{"compound": "CaAg2Ge2", "space_group": "I4/mmm", "method": "r²SCAN", "interband ε2 (3 eV)": 9.7, "interband ε2 (5 eV)": 7.5}
{"compound": "Fe2Ti8O19", "space_group": "C2/m", "method": "r²SCAN+U", "gain of a spin spiral over the lowest collinear order [meV per magnetic atom]": 2.4, "period of the spin spiral [Å]": 9, "angle from collinear of the spiral's nearest spins that turn [°]": 59, "twist of the spin spiral [° per nm]": 406}
{"compound": "ilmenite TiSnO3", "system": "electrons in the conduction band", "method": "HSE06+SOC", "highest power factor over relaxation time (300 K) [×10¹⁰ W/(m K² s)]": 35, "highest power factor over relaxation time (600 K) [×10¹⁰ W/(m K² s)]": 48, "highest power factor over relaxation time (900 K) [×10¹⁰ W/(m K² s)]": 55}
{"compound": "NiMnTi2O6", "space_group": "R3", "method": "r²SCAN+U", "mean phonon frequency (Ni) [cm-1]": 209, "mean phonon frequency (Mn) [cm-1]": 197, "mean phonon frequency (Ti) [cm-1]": 323, "mean phonon frequency (O) [cm-1]": 440}
{"compound": "TiCl3", "space_group": "C2/c", "method": "PBEsol+DMFT", "largest lasting moment of a d shell in the paramagnet [μB]": 0.949, "largest instantaneous moment of a d shell [μB]": 1.419}
{"compound": "BaLa2SnO6", "space_group": "R-3", "method": "SG4", "remark": "without LO-TO splitting", "highest zone-center phonon [cm⁻¹]": 588}
{"compound": "Ba5Ta4O15", "space_group": "P-3m1", "system": "on the r2SCAN structure", "method": "r²SCAN0", "computed band gap [eV]": 5.59, "experiment": "band gap 4.06 eV (undoped)"}
{"compound": "AgScI4", "space_group": "P2/m", "method": "r²SCAN+rVV10", "electron mass (along b) [m_e]": 0.44, "electron mass (at 3° from the normal to the bc plane) [m_e]": 46}
{"compound": "gallium orthotantalate", "space_group": "Pnc2", "system": "temperature: 600 K", "method": "r²SCAN", "lattice thermal conductivity [W/(m K)]": 3.6, "isotopically pure lattice thermal conductivity [W/(m K)]": 3.6, "lattice thermal conductivity in 100 nm grains [W/(m K)]": 2.9, "lattice thermal diffusivity [mm²/s]": 1.0, "isochoric heat capacity [MJ/(m³ K)]": 3.57, "heat capacity weighted anharmonic linewidth percent of frequency": 5.6}
{"compound": "SrAu2In", "space_group": "R-3m", "method": "r²SCAN", "unscreened plasma energy of free electrons [eV]": 6.44, "least unscreened plasma energy over polarisations [eV]": 4.19, "lowest plasmon [eV]": 8.47, "plasmonic quality −ε1/ε2 at 633 nm": 1.3, "sunlight absorbed by an opaque piece [%]": 32, "daylight through a 10 nm film [%]": 53}
{"compound": "amorphous Co69Nb17W14", "method": "r²SCAN", "remark": "a learned potential made the glass", "harmonic heat capacity (100 K) [J/(g K)]": 0.180, "harmonic heat capacity (150 K) [J/(g K)]": 0.234, "harmonic heat capacity (200 K) [J/(g K)]": 0.261, "harmonic heat capacity (250 K) [J/(g K)]": 0.275, "harmonic heat capacity (300 K) [J/(g K)]": 0.283, "harmonic heat capacity (400 K) [J/(g K)]": 0.292}
{"compound": "Nd4O4Se3", "space_group": "Amm2", "method": "HSE06+D3", "remark": "4f moments left out", "magnetic moment [μB per atom]": 0.00}
{"compound": "ZnSe (100) covered by CdSnP2 (100), coincidence cell 2", "method": "r²SCAN+rVV10", "work of separation [J/m²]": 2.25, "shortest distance across [Å]": 2.26}
{"compound": "B-Ta2O5", "space_group": "C2/c", "system": "interstitial Ti", "method": "HSE06", "remark": "further charges may be stable", "zero phonon line (hole capture at charge +3) [eV]": 3.29, "relaxation energy (hole capture at charge +3) [eV]": 1.24, "mean phonon energy (hole capture at charge +3) [meV]": 74, "lower bound on the Huang Rhys factor (hole capture at charge +3)": 16.9, "classical barrier to nonradiative capture (hole capture at charge +3) [eV]": 0.85, "emission peak if radiative (hole capture at charge +3) [eV]": 2.05}
{"compound": "C38H32As2", "space_group": "C2", "method": "r²SCAN+rVV10", "energy above hull [meV/atom]": 178, "cohesive energy [eV/atom]": 5.16, "density [g/cm³]": 1.43}
{"compound": "C12H12ErNaO12", "space_group": "C2221", "method": "r²SCAN+rVV10", "mean Bader basin volume (Na) [Å³]": 8.6, "mean Bader basin volume (Er) [Å³]": 12.0, "mean Bader basin volume (H) [Å³]": 4.0, "mean Bader basin volume (C) [Å³]": 8.3, "mean Bader basin volume (O) [Å³]": 16.3}
{"compound": "NaAl5Ti2O12", "space_group": "Pbam", "method": "r²SCAN", "mean Bader charge (Na) [e]": 0.89, "mean Bader charge (Al) [e]": 2.58, "mean Bader charge (Ti) [e]": 2.33, "mean Bader charge (O) [e]": -1.54}
{"compound": "Co4AsP3", "space_group": "Pm", "method": "r²SCAN", "mean Bader charge (Co) [e]": 0.23, "mean Bader charge (As) [e]": -0.11, "mean Bader charge (P) [e]": -0.27}
{"compound": "TiRh", "space_group": "P4/mmm", "system": "(001) plane strained biaxially by -2%", "method": "r²SCAN+rVV10", "remark": "doubtful", "energy relative to the unstrained cell [meV/atom]": 9.506}
{"compound": "rock-salt silver(I) chloride", "space_group": "Fm-3m", "method": "r²SCAN", "isochoric specific heat at 298 K [J/(g K)]": 0.340}
{"compound": "LuPt2B", "space_group": "P6222", "method": "r²SCAN+SOC", "remark": "The undoped crystal's own electrons and holes change the coefficient by 10 μV/K or more up to 10²¹ per cm³ at 300 K, up to 10²¹ at 600 K and up to 10²¹ at 900 K, and the second set's often at heavier doping and lower temperature too. Those values, of which some even have their sign reversed, hang on the overlap, and on giving electrons and holes the same relaxation time. r2SCAN can close a real gap. HSE06 gives these bands no gap", "undoped Seebeck coefficient with scattering by density of states (300 K) [μV/K]": -32, "undoped Seebeck coefficient with scattering by density of states (600 K) [μV/K]": -45, "undoped Seebeck coefficient with scattering by density of states (900 K) [μV/K]": -47}
{"compound": "C12H8I4N2O2Ru", "space_group": "P-1", "method": "r²SCAN+rVV10", "field gradient Vzz (Ru) [×10²¹ V/m²]": 13.6, "field gradient's asymmetry (Ru)": 0.03, "quadrupole coupling size (Ru) [MHz]": 151, "highest NQR line (Ru) [MHz]": 45.4}
{"compound": "SrZnGa", "space_group": "P63/mmc", "method": "GGA-PBEsol", "remark": "doubtful: it relaxed to a cell whose proportions differ from the given one's by over 8%", "lowest optical phonon at the zone centre (negative if imaginary) [cm⁻¹]": 62.93}
{"compound": "CeOsIr", "space_group": "Imma", "method": "r²SCAN", "magnetic moment [μB per atom]": 0.00}